DFT results

| formula | symmetry | theory | result |
|---|---|---|---|
| V₂CrIr₂CuAl₂ | P4̄m2 | r²SCAN | ρλ product along the least favorable axis 181 ×10⁻¹⁶ Ω m² |
| Ti2MnCoPt2Ga2 | P-4m2 | r²SCAN | ρλ product along the least favorable axis 18.0 ×10⁻¹⁶ Ω m²; charge-current spin polarization Pj 10 % |
| Ni₂InS₃ | P3̄m1 | r²SCAN | ρλ product along the least favorable axis 57.8 ×10⁻¹⁶ Ω m² |
| ScCoAs₂ | P4/nmm | r²SCAN | ρλ product along the least favorable axis 23.8 ×10⁻¹⁶ Ω m²; charge-current spin polarization Pj 5 % |